DFT results

[r2SCAN meta-GGA] CoRuP in P4/nmm, tetragonal: average Bader volume per Co atom = 9.1 Å^3, average Bader volume per Ru atom = 14.2 Å^3, average Bader volume per P atom = 12.2 Å^3
[r2SCAN meta-GGA] YSc2S2 in R-3m, rhombohedral: d(log moment)/d(log volume) = -1.58, inverse volume compressibility = 82.6 GPa
[r²SCAN+rVV10] lithium bisulfate in P21/c, monoclinic, (011) surface, top layer HO, then O: E − E_VBM of occupied surface states = 0.62 eV, tensile surface stress τ averaged over in-plane directions = 0.0 N/m
[r2SCAN meta-GGA] Nb6VRh in I4/mmm: C11 = 247 GPa, C12 = 154 GPa, C13 = 135 GPa, C33 = 305 GPa, C44 = 51.4 GPa, C66 = 84.4 GPa
[MACE-MPA-0 (machine-learned potential)] ZrSeH2 in R3m, rhombohedral: GH = 65.53 GPa, polycrystalline Young's modulus (Hill) = 156.2 GPa, elastic constant C11 = 194.6 GPa, elastic constant C12 = 59.15 GPa, elastic constant C13 = 22.90 GPa, elastic constant C33 = 168.3 GPa
[r2SCAN meta-GGA] Aurivillius-phase Bi2W2O9 in Pbcn, orthorhombic, neutral Vac(Bi), Bi-rich: formation energy without structural relaxation = 9.00 eV, change in net magnetisation = 1 Bohr magnetons
[HSE06 hybrid DFT] baddeleyite-type hafnium(IV) oxide, Ba(Hf)-Nb(Hf) pair (remark: shallow levels aren't counted): min. stable charge state = -3 e
[r²SCAN+U] V4O9 in C2/m, monoclinic: electron density-of-states effective mass = 3.7 mₑ, Nc at room temperature = 1.8e+20 cm⁻³, energy separation to the next conduction band of the same spin = 0.00 eV, E_CBM(opposite spin) − E_CBM = 0.02 eV, hole effective mass mh* = 8.7 mₑ, hole DOS mass mdh = 5.0 mₑ
[r2SCAN meta-GGA] BaPt in P63/mmc, hexagonal (remark: without LO-TO splitting): highest-frequency Γ mode without LO–TO splitting = 141 cm^-1
[r2SCAN meta-GGA] CsMg3CdAs3 in Pmm2, orthorhombic: average volume per atom = 27.2 Å^3/atom
[r²SCAN shifted to the HSE06 gap] Ba2CdB6O12 in R-3, rhombohedral: direct absorption edge (α = 1 μm⁻¹) = 7.06 eV, calculated onset–gap separation (E_onset − E_gap) = 0.81 eV, direct absorption edge (α = 10 μm⁻¹) = 7.88 eV, absorption coefficient at 589 nm from direct transitions = 0.00 per μm, ideal solar conversion efficiency of a 0.5 micron thick PV cell without phonon-assisted absorption = 0.0 %
[r2SCAN meta-GGA] CuPt2Se4 in Fd-3m, cubic: real part ε1 of the complex permittivity for 633 nm light = 7.9, imaginary part of the dielectric constant at a wavelength of 633 nm = 15
[r²SCAN+SOC] FeCo5 in C2/m, monoclinic: μ₀M_spin = 2.10 T
[r2SCAN meta-GGA] Na2AcIrO6 in P21/c, monoclinic: hull distance = 110 meV per atom, energy of cohesion = 4.73 eV/atom, ρ = 6.73 g/cm³, ΔEf with SOC = -1.755 eV/atom
[HSE06+SOC] junction between Mg0.125Cd0.125Zn0.75O and CdZnO (6.25% Cd) on In0.1875Al0.8125N(0001) (remark: this method failed a lab check: barrier for holes): valence band offset ΔEv (positive if lower in Cd0.0625Zn0.9375O) = -0.116 eV
[r²SCAN+rVV10] BaLaAlSe4 in P21/m (remark: elastically unstable): C44 = 18.5 GPa, C55 = 29.0 GPa, C66 = -8.7 GPa, C15 = -18.6 GPa, C25 = 0.3 GPa, C35 = 3.6 GPa
[r²SCAN+rVV10] C9H13FN6O3 in P-1, triclinic: B/G ratio = 2.32, longitudinal speed of sound = 4.19 km s⁻¹, shear sound velocity = 2.19 km s⁻¹, vm = 2.45 km s⁻¹, Debye temperature θD = 356 K, κL,min = 1.1 W/mK
[r²SCAN with HSE06 band edges] HfSiO4 with a crystalline CrW metal gate, with 4.5 interfacial O atoms per nm² (remark: a learned potential made the glass; doubtful): hole injection barrier = 3.851 eV
[r2SCAN meta-GGA] Sc4ZrRu5 in P4/mmm, tetragonal: zirconium electric field gradient (Vzz) = -0.45 ×10²¹ V/m², Zr quadrupolar asymmetry parameter ηQ = 0.00, magnitude of CQ(Zr) = 1.92 MHz, frequency of the uppermost Zr NQR line = 0.577 MHz
[r²SCAN+rVV10] Ba2Sb in I4/mmm, (101) surface, ending in Ba over Sb: work function = 2.23 eV
[r²SCAN+U+rVV10] SrNi2(AsO4)2 in R-3, rhombohedral: ρ = 5.23 g/cm³, formation energy ΔEcp relative to the most competing phases = 9 meV per atom
[r2SCAN meta-GGA] TbCu4Au in F-43m, cubic: absorptive part of the interband relative permittivity at 0.5 eV = 165, absorptive part of the interband relative permittivity at 0.75 eV = 54, absorptive part of the interband relative permittivity at 1 eV = 25, absorptive part of the interband relative permittivity at 1.25 eV = 7.6, absorptive part of the interband relative permittivity at 1.5 eV = 6.3, absorptive part of the interband relative permittivity at 2 eV = 12
[the RPA on a reaction (on r²SCAN's orbitals)] C1b MnNiSb, reaction: uptake_N2: RPA energy released on N2 uptake = 0.68 eV per molecule
[r2SCAN meta-GGA] AgScSe2 in P-3m1, (10-11) surface, ending in half a plane of Ag over Se, from the bulk band edges: CBM depth below vacuum = 4.50 eV